Simulation summary

When Fm-3m Co2FeSi(111) on Fm-3m CdF2(111) is calculated with r2SCAN+rVV10 with HSE06 band edges (remark: this method failed a lab check: a barrier's change between two metals on one substrate), the Schottky barrier Φn is 0.145 eV and the Schottky barrier Φp is 5.08 eV.

When the YPt₃(111)/Se(101̄0) interface is calculated with r2SCAN+rVV10 with HSE06 band edges (remark: this method failed a lab check: a barrier's change between two metals on one substrate), the Schottky barrier Φn is 1.02 eV and the Schottky barrier Φp is 0.55 eV.

We ran r2SCAN+rVV10 with HSE06 band edges on the WC(101̄0)/PdF₄(010) interface (remark: this method failed a lab check: a barrier's change between two metals on one substrate) and found that its Schottky barrier Φn is 0.98 eV and its Schottky barrier Φp is 1.98 eV.

When P42/mnm IrO2(100) on Fd-3m Si(110) is calculated with r2SCAN+rVV10 with HSE06 band edges (remark: this method failed a lab check: a barrier's change between two metals on one substrate), the Schottky barrier Φn is 0.837 eV and the Schottky barrier Φp is 0.279 eV.

When the ScPt₃(110)/PbTi₃O₇(100) interface is calculated with r2SCAN+rVV10 with HSE06 band edges (remark: this method failed a lab check: a barrier's change between two metals on one substrate), the Schottky barrier Φn is 0.497 eV and the Schottky barrier Φp is 2.79 eV.

When the Nb₂Se₃/GaN(101̄0) interface is calculated with r2SCAN with HSE06 band edges (remark: this method failed its lab check), the Schottky barrier Φn is 1.11 eV and the Schottky barrier Φp is 2.04 eV.

When the Tc(101̄1)/GdScO₃(110) interface is calculated with r2SCAN+rVV10 with HSE06 band edges (remark: this method failed a lab check: a barrier's change between two metals on one substrate; 4f levels left out), the Schottky barrier Φn is 2.75 eV and the Schottky barrier Φp is 3.53 eV.

We ran r2SCAN+rVV10 with HSE06 band edges on monolayer ZrSe3 on NbS2 (remark: this method failed a lab check: a barrier's change between two contacts, against spectra) and found that its Schottky barrier Φn is 1.08 eV and its Schottky barrier Φp is 0.140 eV.

When the Tb(0001)/rhombohedral InSe(0001) interface is calculated with r2SCAN+rVV10 with HSE06 band edges (remark: this method failed a lab check: a barrier's change between two metals on one substrate; 4f levels left out), the Schottky barrier Φn is 0.658 eV and the Schottky barrier Φp is 0.466 eV.

We ran r2SCAN+rVV10 with HSE06 band edges on a Pt(110) contact to monolayer phosphorene (remark: the sheet didn't stay whole; this method failed a lab check: a barrier's change between two contacts, against spectra) and found that its Schottky barrier Φn is 0.618 eV and its Schottky barrier Φp is 0.899 eV.

We ran r2SCAN+rVV10 with HSE06 band edges on the V₂GaC(101̄0)/ZnTe(110) interface (remark: this method failed a lab check: a barrier's change between two metals on one substrate) and found that its Schottky barrier Φn is 0.904 eV and its Schottky barrier Φp is 1.13 eV.

When the VNi₃(001)/BaWO₄(112) interface, lattice match 2 is calculated with r2SCAN+rVV10 with HSE06 band edges (remark: this method failed a lab check: a barrier's change between two metals on one substrate), the Schottky barrier Φn is 1.37 eV and the Schottky barrier Φp is 4.84 eV.

We ran r2SCAN with hybrid band edges on amorphous TiO₁.₂₂N₀.₅₂/Ge (remark: a learned potential made the glass; this method failed its lab check) and found that its conduction band offset (CBO, the insulator relative to the semiconductor) is 0.799 eV and its valence band offset (VBO, hole barrier) is 1.669 eV.

We ran r2SCAN+rVV10 with HSE06 band edges on the Pd(001)/MgGa₂O₄(001) interface and found that its Schottky barrier Φn is 1.90 eV.

When the TaTe₂(201̄)/In₂Ge₂O₇(110) interface is calculated with r2SCAN+rVV10 with HSE06 band edges (remark: this method failed a lab check: a barrier's change between two metals on one substrate), the Schottky barrier Φn is 0.724 eV and the Schottky barrier Φp is 3.15 eV.

We ran r2SCAN with HSE06 band edges on the Hf₅Sn₃/InP(001) interface (remark: this method failed its lab check) and found that its Schottky barrier Φn is 0.41 eV and its Schottky barrier Φp is 0.93 eV.

We ran r2SCAN with HSE06 band edges on the Zr₃Au/SiGe(110) interface (remark: this method failed its lab check) and found that its Schottky barrier Φn is 0.56 eV and its Schottky barrier Φp is 0.47 eV.

We ran r2SCAN+rVV10 with HSE06 band edges on Sb(0001) on Ta2O5(110) (B-type pentoxide structure) and found that its Schottky barrier Φn is 2.42 eV.

When the Mo(110)/Zr-terminated CaZrO₃(010) interface is calculated with r2SCAN+rVV10 with HSE06 band edges, the Schottky barrier Φn is 1.71 eV.

We ran r2SCAN with HSE06 band edges on the ScSi/Si(001) interface, with Zr segregation (remark: this method failed its lab check) and found that its Schottky barrier Φn is 0.27 eV and its Schottky barrier Φp is 0.85 eV.

We ran r2SCAN+rVV10 with HSE06 band edges on the Au(110)/KHoS₂(101̄4) interface (remark: this method failed a lab check: a barrier's change between two metals on one substrate; 4f levels left out) and found that its Schottky barrier Φn is 1.10 eV and its Schottky barrier Φp is 2.08 eV.

When Fm-3m NiSi2(111) on Fm-3m RbBr(100) is calculated with r2SCAN+rVV10 with HSE06 band edges (remark: this method failed a lab check: a barrier's change between two metals on one substrate), the Schottky barrier Φn is 3.06 eV and the Schottky barrier Φp is 2.30 eV.

We ran r2SCAN+rVV10 with HSE06 band edges on the Ir(111)/BaMg₂Sb₂(0001) interface (remark: this method failed a lab check: a barrier's change between two metals on one substrate) and found that its Schottky barrier Φn is 0.261 eV and its Schottky barrier Φp is 0.905 eV.

We ran r2SCAN with HSE06 band edges on the ScFe₂/α-Ga₂O₃(0001) interface (remark: this method failed its lab check) and found that its Schottky barrier Φn is -0.08 eV and its Schottky barrier Φp is 4.70 eV.